formula, symmetry, case, theory, result
NdRhSn, P-62m, -, r2SCAN, Nd 5d PDOS at EF (states/eV/Nd atom) 0.84; Rh 4d PDOS at EF (states/eV/Rh atom) 0.61; Sn 5s PDOS at EF (states/eV/Sn atom) 0.023; Sn 5p PDOS at EF (states/eV/Sn atom) 0.73
α-PbF2 (001) surface, -, -, r2SCAN+rVV10, valence band maximum below the vacuum level 6.49 eV
trigonal Ga3Zn9W2, P-3m1, -, r2SCAN, Fermi-level density of states g(EF) in the presence of SOC 0.23 per eV per atom
tetragonal SnCrAsO6, P42nm, Sn-119 Mossbauer data, r2SCAN, Sn IS vs. CaSnO3 or SnO2 0.07 mm/s; Sn quadrupole splitting 0.41 mm/s; main component Vzz of the EFG tensor at Sn -4.63 ×10²¹ V/m²; EFG asymmetry parameter η at the Sn site 0.70